{"compound": "NiFe₂Cl₈", "space_group": "C2/m, no. 12", "method": "r²SCAN+U+rVV10", "formation energy per atom [eV/atom]": -0.98}
{"compound": "NaPbInF₆", "space_group": "P4₂nm, no. 102", "method": "DFT (r2SCAN)", "energy above the convex hull [meV/atom]": 33, "E_coh per atom [eV/atom]": 4.05, "crystal density [g/cm3]": 5.18, "formation enthalpy with spin-orbit coupling [eV/atom]": -2.718}
{"compound": "C₁₂H₁₃CuN₃O₆", "space_group": "P1̄, no. 2", "method": "r²SCAN+rVV10", "energy above the convex hull [meV/atom]": 322, "E_coh per atom [eV/atom]": 4.80, "crystal density [g/cm3]": 1.82}
{"compound": "BaP3", "space_group": "C2/m", "system": "+1% biaxial strain in the (100) plane", "method": "DFT (r2SCAN)", "distance from P to its farthest first-shell neighbor [angstrom]": 2.231, "relative change in the (100) interplanar spacing [%]": -0.836}